tetragonal TiBe2La2O7 (space group P-421m), temperature: 300
functional: r²SCAN
lattice thermal conductivity in its best direction at 300 K by the Boltzmann equation in r2SCAN: 4.95 W/(m K)
mean lattice thermal conductivity with one isotope of each element at 300 K by the Boltzmann equation in r2SCAN: 4.94 W/(m K)
share of the heat-carrying phonons' scattering that is by four-phonon collisions at 300 K by the Boltzmann equation in r2SCAN: 5.5 %
free path beyond which half of the heat is carried at 300 K by the Boltzmann equation in r2SCAN: 70.1 nm
lattice thermal conductivity along a at 300 K by the Boltzmann equation in r2SCAN: 4.95 W/(m K)
lattice thermal conductivity along b at 300 K by the Boltzmann equation in r2SCAN: 4.95 W/(m K)